Computed values

* zinc-blende gallium phosphide, (V_Ga + Mg_Ga) complex: HSE06 (remark: Mg_Ga–v_Ga(0) can rearrange into a lower defect; Mg_Ga–v_Ga can rearrange into a lower defect; v_Ga can rearrange into a lower defect) binding energy (positive = bound) for (Mg_Ga–V_Ga)[0] formed from Mg_Ga[−1] + V_Ga[0] + h⁺ 0.86 eV
* lithium ytterbium oxide (#141): r²SCAN (remark: the magnetic order is undecided) net magnetization 0.25 Bohr magnetons per atom
* Pm-3m FeNi3 (100)/P42/nmc Zn3P2 (001): r²SCAN+rVV10 (remark: this method failed a lab check: work of separation) interfacial work of separation 3.10 J/m^2
* AgZnGaTe3 (#8), V_Te, Wyckoff site 2a, x = 0.5, y = 0, z = 0.73: HSE06 (remark: further charges may be stable) charge-state transition level (0/−2) referenced to the VBM 0.83 eV, charge-state transition level (0/−2) under the CBM 0.14 eV
* RbCaZnCl5 (#15): r²SCAN+rVV10 energy above the hull (EAH) 17 meV atom⁻¹, cohesive energy (E_coh) 3.59 eV per atom, crystal density 2.63 g/cm³
* MnFe5GeGa (Amm2): HSE06 (remark: doubtful) volume 13.5 Å³/atom
* LiBaAs (#187), V_As: r²SCAN+rVV10 with HSE06 band edges (remark: further charges may be stable) zero-phonon line for hole capture in charge state +1 0.70 eV, relaxation energy for hole capture in charge state +1 0.27 eV, average phonon energy for hole capture in charge state +1 29 meV, lower bound on the electron–phonon coupling strength (Huang–Rhys S) for hole capture at defect charge +1 9.1, crossing-point barrier for nonradiative multiphonon hole capture by the center in charge state +1 0.18 eV, PL band maximum ħω_max for radiative capture of a VBM hole in charge state +1 0.44 eV
* In2B3Se3 (#2): r²SCAN volume 32.3 Å³/atom
* Sr2RhO5 (#62): r²SCAN energy above the hull (EAH) 8 meV atom⁻¹, cohesive energy (E_coh) 4.84 eV per atom, crystal density 5.58 g/cm³
* BaCa6V4O17 (#166), hole carriers: HSE06 with spin–orbit coupling (remark: The holes are so heavy that they may hop rather than move in bands, which the calculation assumes) thermoelectric power (TEP) at 600 K with doping of 1e+18 per cubic centimetre 784 μV/K, thermoelectric power (TEP) at 600 K with doping of 1e+19 per cubic centimetre 586 μV/K, thermoelectric power (TEP) at 600 K with doping of 1e+20 per cubic centimetre 387 μV/K, thermoelectric power (TEP) at 600 K with doping of 1e+21 per cubic centimetre 181 μV/K
* Ta4AlGe (#124): r²SCAN lightness in the CIE L*a*b* color space 78, CIELAB red-green coordinate a* -1, CIELAB yellow-blue coordinate b* 1, colour coordinate C* (CIELAB) 2
* MgHg2CdTe4 (I-42m): HSE06 with spin–orbit coupling intrinsic a-axis thermopower at 600 K -509 μV/K, intrinsic a-axis thermopower at 900 K -331 μV/K, Seebeck coefficient Sc of the undoped material at 600 K -496 μV/K, Seebeck coefficient Sc of the undoped material at 900 K -322 μV/K
* BaAg3As2 (C2/m): r²SCAN nearest-neighbour As–As distance 2.61 Å, nearest-neighbour bond length d(Ag–As) 2.66 Å, nearest-neighbour bond length d(Ba–As) 3.36 Å
* C18H12F4 (#2): r²SCAN+rVV10 G-modulus 4.5 GPa, modulus of elasticity 12.2 GPa, Poisson's ratio 0.35, crystal density 1.54 g/cm³, bulk modulus 11.7 GPa, universal anisotropy factor AU 7.3
* ThPaPu2As4 (P2/m): r²SCAN+rVV10 total DOS at the Fermi energy calculated with SOC 1.17 per eV per atom
* La5Se5S (C2/m): r²SCAN+rVV10 elastic tensor component C46 -0.7 GPa